Simulation summary

According to r²SCAN, Ba3Au3Al (space group C2/m) has a unit cell volume (28 atoms) of 879.5 Å³.
At the PBEsol level, Au5InSb (space group P4/mmm) shows a unit cell volume (Z = 1) of 138.4 Å³.
According to r²SCAN+SOC, Li2ZnGeSe4 (space group I-42m) has a unit cell volume (16 atoms) of 368.2 Å³.
At the PBEsol level, Ba4As3 (space group I-43d) shows a cell volume of 945.2 Å³ and a number of formula units Z of 4.
At the LAK level, ordered Hf0.5Zr0.5C (space group P4/mmm) shows a cell volume V (4 atoms) of 52.04 Å³.
At the PBE level, double perovskite Ba2YSbO6 (space group Fm-3m) shows a unit cell volume (Z = 4) of 614.8 Å³.
At the r²SCAN level, FeNi (space group P4/nmm) shows a unit cell volume of 45.16 Å³, a number of formula units Z of 2 and a volume per atom of 11.29 Å³.
At the MS-PBEl level, TaWRu4Ir2 (space group C2/m) shows a volume of the unit cell (Z = 2) of 228.3 Å³ and a volume per atom of 14.27 Å³.
At the SevenNet-l3i5 (machine-learned potential) level, Bi3RuAl2O9 (space group P-3m1) shows a cell volume V (15 atoms) of 171.7 Å³.
At the PBEsol level, Ca2Ag2SeTeF2 (space group P4mm) shows a unit cell volume (Z = 1) of 151.1 Å³.
At the vdW-DF level, LuHBrI (space group P63mc) shows a volume of the unit cell of 204.1 Å³ and a number of formula units Z of 2.
According to BEEF-vdW, GaBNAs (space group P3m1) has a unit-cell volume of 52.94 Å³, a number of formula units Z of 1 and a volume per atom of 13.23 Å³.